Q: What does DFT (PBEsol) give for SrMg2NiF8 (P2/m)?
A: The E_f is -3.1 eV per atom.

Q: What does BLYP give for orthorhombic praseodymium scandate?
A: The E_f is -3.6 eV per atom.

Q: What does r2SCAN meta-GGA give for LaY2Zn6Al6 (Fmmm)?
A: The E_f is -0.5 eV per atom.

Task: estimate the r²SCAN+rVV10 result for Tl3CrNp2Te6 (C2/m).
Answer: E_f -0.8 eV per atom

Task: estimate the HSE06 hybrid DFT result for CaPd7 (Fm-3m).
Answer: E_f -0.3 eV per atom

Task: estimate the r2SCAN meta-GGA result for TiRhAs (Pnma).
Answer: E_f -1.0 eV per atom

Task: estimate the r²SCAN+rVV10 result for Sb2Se2S (R-3m).
Answer: E_f -0.3 eV per atom

Task: estimate the r2SCAN meta-GGA result for Hf6RuIn2 (P-62m).
Answer: E_f -0.3 eV per atom

Task: estimate the r2SCAN meta-GGA result for Hf2In (I4/mmm).
Answer: E_f -0.2 eV per atom

Q: What does WC give for CsRbH2Se2 (Pm) (remark: doubtful: it includes the strain energy of another functional's geometry)?
A: The E_f is -0.7 eV per atom.

Task: estimate the HSE06 hybrid DFT result for Ba2AuAlO4 (P4/mmm) (remark: doubtful: it includes the strain energy of another functional's geometry).
Answer: E_f -2.4 eV per atom

Q: What does r2SCAN meta-GGA give for LaIr2SnGe (P4/nmm)?
A: The E_f is -0.7 eV per atom.